DFT results

BiO<sub>8</sub>Sr<sub>3</sub>V in R3m, rhombohedral was studied in r²SCAN (remark: doubtful: two programs disagree under PBEsol), where its extraordinary minus ordinary refractive index equals -0.029.